Simulation summary

* trigonal KGaGeO4 (space group P31c, No. 159): DFT (r2SCAN) K-site Vzz -1.91 ×10²¹ V/m², quadrupole asymmetry parameter for potassium 0.00, size of the K NMR quadrupolar coupling CQ 2.78 MHz, highest K NQR frequency 1.39 MHz, Ga-site Vzz 1.96 ×10²¹ V/m², quadrupole asymmetry parameter for gallium 0.00
* rhombohedral NaBa3SbO6 (space group R-3c, No. 167), at 600 K: DFT (r2SCAN) phonon frequency at which cumulative κ_lat reaches 50% of the total 46 1/cm, phonon frequency at which cumulative κ_lat reaches 90% of the total 150 1/cm
* hexagonal ZrAuAl (space group P-62m, No. 189): DFT (r2SCAN) zirconium 4d density of states at the Fermi energy per eV per zirconium atom 0.57, gold 5d density of states at the Fermi energy per eV per gold atom 0.090, aluminum 3p density of states at the Fermi energy per eV per aluminum atom 0.10
* YbH2P2O7 (space group C2/c): DFT (r2SCAN) plasma energy ħω_p 0.49 eV, rms Fermi velocity ⟨v_F²⟩^(1/2) 1.44 ×10⁵ m/s, ρ0 × λ 611 ×10⁻¹⁶ Ω m², minimum plasma frequency 0.49 eV, ωp,max 0.50 eV, resistivity–mean free path product along the best axis 598 ×10⁻¹⁶ Ω m²
* YLuO3 (space group R32): PET-OMat-S (machine-learned potential) shear modulus (VRH average) 68.18 GPa, Young's modulus (Voigt–Reuss–Hill average) 176.9 GPa, C11 264.8 GPa, C12 129.7 GPa, C13 92.83 GPa, C33 185.2 GPa
* orthorhombic Cu2SiSe2S (space group Cmc2_1, No. 36), holes in the valence band: r2SCAN+SOC (remark: The undoped crystal's own electrons and holes change the coefficient by 10 μV/K or more up to 10¹⁸ per cm³ at 900 K, and the second set's often at heavier doping and lower temperature too. Those values hang on the gap, and on giving electrons and holes the same relaxation time. r2SCAN usually makes a gap too narrow. HSE06 gives these bands a gap of 1.87 eV) Seebeck coefficient S at T = 600 K and doping concentration 1e+18 cm⁻³ 622 uV/K, Seebeck coefficient S at T = 600 K and doping concentration 1e+19 cm⁻³ 425 uV/K, Seebeck coefficient S at T = 600 K and doping concentration 1e+20 cm⁻³ 236 uV/K, Seebeck coefficient S at T = 600 K and doping concentration 1e+21 cm⁻³ 104 uV/K
* hexagonal Gd2Tl (space group P6_3/mmc, No. 194): DFT (r2SCAN) mean atoms-in-molecules (AIM) basin volume for Gd 23.4 Å^3, mean atoms-in-molecules (AIM) basin volume for Tl 40.3 Å^3
* monoclinic Ca8PdAu2 (space group C2/m, No. 12): DFT (r2SCAN) mean atoms-in-molecules (AIM) basin volume for Ca 22.1 Å^3, mean atoms-in-molecules (AIM) basin volume for Pd 66.9 Å^3, mean atoms-in-molecules (AIM) basin volume for Au 67.3 Å^3
* Sr2IrAgN (space group P4/mmm): DFT (r2SCAN) width of the hyperbolic region 0.19 eV, mean imaginary part of the interband dielectric function from 800 to 2500 nm 8.5
* CuAlTeSe (space group I212121), electrons: r2SCAN+SOC maximum S²σ/τ at 600 K for abs(S) ≥ 100 μV/K 4.5 ×10¹⁰ W/(m K² s), maximum S²σ/τ at 900 K for abs(S) ≥ 100 μV/K 12 ×10¹⁰ W/(m K² s)
* tetragonal SrMg3In4 (space group P4/mmm, No. 123): DFT (r2SCAN) strontium 4d density of states at the Fermi energy per eV per strontium atom 0.38, indium 5s density of states at the Fermi energy per eV per indium atom 0.083, indium 5p density of states at the Fermi energy per eV per indium atom 0.38
* skutterudite IrAs3: DFT (r2SCAN) single-axis rms displacement u_rms (Ir, 0 K) 0.025 Å, single-axis rms displacement u_rms (As, 0 K) 0.035 Å